formula	symmetry	system	functional	distance from O to its farthest first-shell neighbor [Å]	relative volume change [%]
triclinic C$_{26}$H$_{17}$F$_2$NO$_4$	P-1	P = 2 GPa	rVV10	1.462	-9.680